We ran r²SCAN on the Ta-Nb-Au compound TaNbAu in No. 11 and found that its Ta 5d orbital occupancy per atom is 4.0, its centroid of the occupied Ta 5d PDOS (EF = 0) is -2.10 eV, its Nb 4d orbital occupancy per atom is 4.3, its centroid of the occupied Nb 4d PDOS (EF = 0) is -2.11 eV, its Au 5d orbital occupancy per atom is 9.5 and its centroid of the occupied Au 5d PDOS (EF = 0) is -5.41 eV. When ScZnSi in P63/mmc is calculated with r²SCAN, the Sc 3d orbital occupancy per atom is 2.1, the centroid of the occupied Sc 3d PDOS (EF = 0) is -2.16 eV, the Zn 3d orbital occupancy per atom is 9.9, the centroid of the occupied Zn 3d PDOS (EF = 0) is -8.03 eV, the Si 3p orbital occupancy per atom is 3.7 and the centroid of the occupied Si 3p PDOS (EF = 0) is -3.11 eV. We ran r²SCAN on Ag3(NO3)2(N3) in No. 36 and found that its Ag 4d orbital occupancy per atom is 9.9, its occupied Ag 4d band centre relative to the VBM is -1.94 eV, its N 2p orbital occupancy per atom is 2.7, its occupied N 2p band centre relative to the VBM is -6.58 eV, its O 2p orbital occupancy per atom is 4.5 and its occupied O 2p band centre relative to the VBM is -4.39 eV. We ran r2SCAN+rVV10 on NH4NiWSe4 in No. 1 and found that its W 5d orbital occupancy per atom is 4.5, its occupied W 5d band centre relative to the VBM is -3.32 eV, its Se 4p orbital occupancy per atom is 4.5 and its occupied Se 4p band centre relative to the VBM is -3.10 eV. We ran r²SCAN on the Ti-Nb-Ga compound Ti2NbGa2 in No. 127 and found that its Ga 4p orbital occupancy per atom is 2.5 and its centroid of the occupied Ga 4p PDOS (EF = 0) is -2.47 eV. When Pd2ScO4 (palladium scandium oxide) in No. 88 is calculated with r²SCAN, the Pd 4d orbital occupancy per atom is 8.4, the centroid of the occupied Pd 4d PDOS (EF = 0) is -3.03 eV, the Sc 3d orbital occupancy per atom is 1.1, the centroid of the occupied Sc 3d PDOS (EF = 0) is -3.53 eV, the O 2p orbital occupancy per atom is 4.9 and the centroid of the occupied O 2p PDOS (EF = 0) is -3.53 eV. We ran r²SCAN on Sc5IrGa4 in P4/mmm and found that its Ga 4p orbital occupancy per atom is 2.4 and its centroid of the occupied Ga 4p PDOS (EF = 0) is -2.75 eV. We ran r2SCAN+rVV10 on C5H6BiCl4N in No. 9 and found that its N 2p orbital occupancy per atom is 3.5, its occupied N 2p band centre relative to the VBM is -7.04 eV, its H 1s orbital occupancy per atom is 0.7, its occupied H 1s band centre relative to the VBM is -6.16 eV, its Bi 6s orbital occupancy per atom is 2.0 and its occupied Bi 6s band centre relative to the VBM is -8.81 eV. We ran r2SCAN+rVV10 on Ga2ZrCl6 (gallium zirconium chloride) in No. 14 and found that its Ga 4s orbital occupancy per atom is 2.0, its occupied Ga 4s band centre relative to the VBM is -2.32 eV, its Ga 4p orbital occupancy per atom is 0.8, its Zr 4d orbital occupancy per atom is 2.4, its Cl 3p orbital occupancy per atom is 5.4 and its occupied Cl 3p band centre relative to the VBM is -2.49 eV. We ran r2SCAN+U+rVV10 on CaMn5I12 in C2/m and found that its Mn 3d orbital occupancy per atom is 5.3, its occupied Mn 3d band centre relative to the VBM is -3.87 eV, its I 5p orbital occupancy per atom is 5.5 and its occupied I 5p band centre relative to the VBM is -1.88 eV. When the Y-Rh-In compound Y4Rh3In in No. 123 is calculated with r²SCAN, the Y 4d orbital occupancy per atom is 2.0, the centroid of the occupied Y 4d PDOS (EF = 0) is -2.33 eV, the Rh 4d orbital occupancy per atom is 8.4, the centroid of the occupied Rh 4d PDOS (EF = 0) is -2.33 eV, the In 5s orbital occupancy per atom is 1.2 and the centroid of the occupied In 5s PDOS (EF = 0) is -6.06 eV. We ran r2SCAN+U on barbosalite (Fe3(PO4)2(OH)2) and found that its Fe 3d orbital occupancy per atom is 5.8, its occupied Fe 3d band centre relative to the VBM is -5.80 eV, its H 1s orbital occupancy per atom is 0.3, its occupied H 1s band centre relative to the VBM is -7.32 eV, its P 3p orbital occupancy per atom is 1.0 and its occupied P 3p band centre relative to the VBM is -6.54 eV.